Sr2Ag(BO3)2 [C2/m, No. 12], T/K = 300 | r²SCAN | cubic forces at classical thermal displacements percent of harmonic: 15 | four phonon percent of heat carrying phonons scattering: 14 | tunnelling percent of conductivity: 11
V3As2O9 [P4bm, No. 100], T/K = 600 | r2SCAN+U+rVV10 | cubic forces at classical thermal displacements percent of harmonic: 21 | four phonon percent of heat carrying phonons scattering: 12 | tunnelling percent of conductivity: 17
MnV2Se2S2 [C2/m], at 300 K | r²SCAN | cubic forces at classical thermal displacements percent of harmonic: 17 | four phonon percent of heat carrying phonons scattering: 8 | tunnelling percent of conductivity: 5
Sc4N2Se3 [C2/m, No. 12], T/K = 600 | r²SCAN | cubic forces at classical thermal displacements percent of harmonic: 21 | four phonon percent of heat carrying phonons scattering: 18 | tunnelling percent of conductivity: 11